According to r²SCAN, Pd3Au2Al4 (C2/m) has a mean atomic volume of 15.0 A^3/atom. At the HSE level, NbAu5 (Cmmm) ([001] axis strained uniaxially by -2.4%) shows a calculated bandgap energy of 0.00 eV.